First-principles data

HfMn in Pm-3m by AM05 (remark: doubtful: the cell isn't fully relaxed) → volume of the conventional unit cell 30.46 Å³, number of formula units Z 1, volume per atom 15.23 Å³
Bi2ZnCa in P4/nmm by r²SCAN+rVV10 → volume of the conventional unit cell 216.6 Å³, number of atoms in the cell 8
Pd8Ta in I4/mmm by r²SCAN+rVV10 → volume of the conventional unit cell 266.9 Å³, number of atoms in the cell 18
ZrInN in R-3m by r²SCAN → volume of the conventional unit cell (hexagonal axes, Z = 6) 338.6 Å³, volume per atom 18.81 Å³
CdKCsSe2 in P-4m2 by PBEsol → volume of the conventional unit cell 170.9 Å³, number of atoms in the cell 5
Ir2SnO6 in Pmn21 by r²SCAN+rVV10 → volume of the conventional unit cell 792.0 Å³, number of formula units Z 8
La4C4S3O in Cm by MACE-MPA-0+D3(BJ) (machine-learned potential) → volume of the conventional unit cell 504.9 Å³, number of atoms in the cell 24
GeSb2S4 in I-4m2 by r²SCAN+rVV10 → volume of the conventional unit cell (Z = 2) 318.3 Å³
NbHfTi2C4 in P4mm by LDA → volume of the conventional unit cell (8 atoms) 84.89 Å³
Cu2V in Immm by PBEsol (remark: doubtful: it relaxed to a cell whose proportions differ from the given one's by over 8%) → volume of the conventional unit cell 71.61 Å³, number of atoms in the cell 6
InHgCs2Br6 in P4/mmm by optB88-vdW → volume of the conventional unit cell (10 atoms) 351.2 Å³, volume per atom 35.12 Å³
Hf2TaNbWC5 in Cm by PBEsol → volume of the conventional unit cell (20 atoms) 224.6 Å³
ZnBaLi7 in Pmm2 by r²SCAN → volume of the conventional unit cell 222.1 Å³, number of formula units Z 1, volume per atom 24.68 Å³
rocksalt cesium hydride in Fm-3m by PBE → volume of the conventional unit cell 271.5 Å³, number of formula units Z 4
double perovskite TaHoEu2O6 by PBE+U → volume of the conventional unit cell (Z = 2) 285.8 Å³, volume per atom 14.29 Å³
PdZr2As3 in P-4m2 by BEEF-vdW → volume of the conventional unit cell 115.8 Å³, number of atoms in the cell 6, volume per atom 19.29 Å³
AlZnMgNaTe4 in I-4 by r²SCAN → volume of the conventional unit cell 521.6 Å³, number of formula units Z 2, volume per atom 32.60 Å³
Hf4CN in Cmmm by PBEsol → volume of the conventional unit cell 186.2 Å³, number of atoms in the cell 12
ordered In0.2Ga0.8As in Imm2 by GFN1-xTB (tight binding) → volume of the conventional unit cell (20 atoms) 483.7 Å³, volume per atom 24.18 Å³
ZnGeO2 in Pna21 by r²SCAN → volume of the conventional unit cell (16 atoms) 246.2 Å³
double perovskite strontium aluminum niobate by r²SCANh → volume of the conventional unit cell 468.8 Å³, number of atoms in the cell 40
CuAgCs2O4 in Amm2 by r²SCAN → volume of the conventional unit cell 371.0 Å³, number of formula units Z 2
MnCu4S5 in I-4 by r²SCAN → volume of the conventional unit cell (20 atoms) 355.5 Å³
Ga6YAs7 in R3m by r²SCAN → volume of the conventional unit cell (hexagonal axes, 42 atoms) 1014 Å³
SnHg2Se4 in I-4 by r²SCAN+rVV10 → volume of the conventional unit cell (Z = 2) 393.7 Å³
AgCaSb in P-6m2 by PBEsol → volume of the conventional unit cell (Z = 3) 224.2 Å³
TiNa3F7 in R3m by PBEsol → volume of the conventional unit cell (hexagonal axes, 33 atoms) 427.4 Å³
SrPt2 in Fd-3m by SevenNet-0 (machine-learned potential) → volume of the conventional unit cell 492.2 Å³, number of formula units Z 8, volume per atom 20.51 Å³
Ge2Al2O5 in P-3m1 by LDA → volume of the conventional unit cell (9 atoms) 95.40 Å³
NiAs-type zirconium monotelluride in P63/mmc by PET-OMat-S (machine-learned potential) → volume of the conventional unit cell 96.21 Å³, number of atoms in the cell 4
PtMnGe in P-6m2 by MACE-MPA-0 (machine-learned potential) → volume of the conventional unit cell 46.46 Å³, number of formula units Z 1, volume per atom 15.49 Å³
Mn2Rh3O7(OH) in Cm by r²SCAN → volume of the conventional unit cell 844.2 Å³, number of atoms in the cell 84